Simulation summary

NiGe2 (nickel digermanide) (Cmce, no. 64), +1% biaxial strain parallel to (010) / r2SCAN / longest distance from Ge to its first shell of neighbours 3.087 Å / strain normal to the (010) plane -0.676 %
stillwellite-type barium borophosphate / r2SCAN / electrons per atom (filled shells, O 2p) 5.1 / band centre from the valence band top (filled shells, O 2p) -3.08 eV
C6H12MgO14P2 (P-1), holes / HSE06+SOC (remark: The holes are so heavy that they may hop rather than move in bands, which the calculation assumes) / Seebeck coefficient at 900 K (doping 1e+18 per cm³) 793 μV/K / Seebeck coefficient at 900 K (doping 1e+19 per cm³) 595 μV/K / Seebeck coefficient at 900 K (doping 1e+20 per cm³) 396 μV/K / Seebeck coefficient at 900 K (doping 1e+21 per cm³) 194 μV/K
La2Ni4PSb3 (P-4m2, no. 115) / r2SCAN / mean Bader basin volume (La) 21.4 Å³ / mean Bader basin volume (Ni) 14.6 Å³ / mean Bader basin volume (Sb) 23.6 Å³ / mean Bader basin volume (P) 19.4 Å³
Al2Cu2Se3Te (C2, no. 5), holes / r2SCAN+SOC / Seebeck coefficient at 900 K (doping 1e+18 per cm³) 738 μV/K / Seebeck coefficient at 900 K (doping 1e+19 per cm³) 542 μV/K / Seebeck coefficient at 900 K (doping 1e+20 per cm³) 349 μV/K / Seebeck coefficient at 900 K (doping 1e+21 per cm³) 181 μV/K
tantalum bromide (Ta3Br7) (Cmce, no. 64) / r2SCAN+SOC / valence spin splitting 0.00 meV / valence spin splitting coefficient α 0.00 eV Å / conduction spin splitting 0.00 meV / conduction spin splitting coefficient α 0.00 eV Å
As2K2O6Zr (P-3m1, no. 164) / r2SCAN / quadrupole coupling size (Zr) 13.5 MHz / highest NQR line (Zr) 4.06 MHz / field gradient Vzz (As) -25.8 ×10²¹ V/m² / field gradient's asymmetry (As) 0.00 / quadrupole coupling size (As) 194 MHz / highest NQR line (As) 97.1 MHz
intermetallic YZr3Rh4 (R-3m, no. 166) / r2SCAN / interband ε2 (3 eV) 12 / interband ε2 (5 eV) 12
intermetallic Zr2FeCu (P4/mmm, no. 123) / r2SCAN / mean Bader charge (Zr) 1.25 e / mean Bader charge (Fe) -1.26 e / mean Bader charge (Cu) -1.24 e
C15H9BrClF4IO3 (P-1, no. 2) / r2SCAN+rVV10 / electrons per atom (filled shells, I 5p) 4.1 / band centre from the valence band top (filled shells, I 5p) -3.30 eV / electrons per atom (filled shells, Br 4p) 5.0 / band centre from the valence band top (filled shells, Br 4p) -1.98 eV / electrons per atom (filled shells, Cl 3p) 5.6 / band centre from the valence band top (filled shells, Cl 3p) -1.35 eV
NbO5Sb (Cc, no. 9), temperature: 300 / Boltzmann equation in PET-MAD, on a structure that the potential relaxed and DFT didn't / share of the lattice thermal conductivity that is tunnelling between modes at 300 K by the Boltzmann equation in a learned potential 3.00 % / share of the heat-carrying phonons' scattering that is by four-phonon collisions at 300 K by the Boltzmann equation in a learned potential 3.0 % / free path beyond which half of the heat is carried at 300 K by the Boltzmann equation in a learned potential 58.7 nm / lattice thermal conductivity along a at 300 K by the Boltzmann equation in a learned potential 9.72 W/(m K) / lattice thermal conductivity along b at 300 K by the Boltzmann equation in a learned potential 12.74 W/(m K) / lattice thermal conductivity along c at 300 K by the Boltzmann equation in a learned potential 15.44 W/(m K)
rubidium gadolinium telluride (RbGdTe2) (R-3m, no. 166) / LDA+U+SOC / hole mass (harmonic mean over directions) 0.239 m_e / largest spin moment on one atom 6.850 μB / largest orbital moment on one atom, in size 0.012 μB
fergusonite lanthanum niobate (C2/c, no. 15), oxygen self-interstitial (O_{i}), Δμ at the growth limit of lowest defect ΔHf / r2SCAN with HSE06 band edges (remark: further charges may be stable) / formation energy with Fermi level at valence band top (charge +2) 0.05 eV / formation energy with Fermi level at valence band top (charge +1) 1.16 eV / formation energy with Fermi level at valence band top (charge 0) 2.19 eV / formation energy with Fermi level at valence band top (charge -1) 4.73 eV / formation energy with Fermi level at valence band top (charge -2) 7.01 eV
thallium chromium hafnium oxide (TlCr2HfO8) (P2/c, no. 13) / r2SCAN+U / electrons per atom (filled shells, Hf 5d) 1.7 / band centre from the Fermi level (filled shells, Hf 5d) -5.52 eV / electrons per atom (filled shells, O 2p) 4.7 / band centre from the Fermi level (filled shells, O 2p) -4.52 eV
Fm-3m PbSe(100) on I4/mmm Ca4P2O(001) / r2SCAN+rVV10 with HSE06 band edges / valence offset (film less substrate) 0.776 eV / conduction offset (film less substrate) -0.949 eV
strontium manganese nickel arsenide (SrMnNiAs2) (I-4m2, no. 119) / HSE06 / computed gap of one spin 1.13 eV
Na7Ca2Pd (Cmcm) / r2SCAN, from the optical spectrum / plasma energy of the free electrons 3.95 eV
B2 CoHf / r2SCAN / shear modulus 86 GPa / Young's modulus 216 GPa
intermetallic BaPtAl3 (I4mm, no. 107) / r2SCAN / field gradient Vzz (Ba) 7.11 ×10²¹ V/m² / field gradient's asymmetry (Ba) 0.00 / quadrupole coupling size (Ba) 40.6 MHz / highest NQR line (Ba) 20.3 MHz
Pnma SrSnO3(010) on Pm-3m BaZrO3(100) / r2SCAN+rVV10 / work of separation 3.08 J/m² / shortest distance across 2.04 Å / interface dipole 1.99 eV
CdI2-type magnesium iodide (P-3m1, no. 164) / HSE06 / computed least direct gap 4.78 eV
intermetallic CeZnIn (P6_3/mmc, no. 194), (10-10) surface plane, outermost layer half a plane of Ce, subsurface ZnIn / r2SCAN / moment within spheres of topmost atoms (Ce) 1.17 μB
a-Al25Hf12.5O62.5, nickel-for-aluminum substitution (Ni_{Al}) / HSE06 (remark: this method missed its lab check; a learned potential made the glass) / standard deviation over sites of the vertical level above valence band (charge +1 to 0) 0.43 eV / standard deviation over sites of the vertical level above valence band (charge 0 to -1) 0.26 eV / standard deviation over sites of the vertical level above valence band (charge -1 to 0) 0.32 eV / standard deviation over sites of the vertical level above valence band (charge -2 to -1) 0.47 eV
Ga4Sb2SnTe (I-42m, no. 121), T = 600 K / r2SCAN+rVV10 / frequency below which heat is carried in 100 nm grains (50%) 54 cm-1 / frequency below which heat is carried in 100 nm grains (90%) 101 cm-1